Calculated properties

Crystal & Symmetry & Theory & Closest Be–H contact distance [Å] & Closest Be–P contact distance [Å] & Closest Ca–H contact distance [Å] \\
\hline
CaBePH & P3m1 & DFT (r2SCAN) & 1.47 & 2.22 & 2.23 \\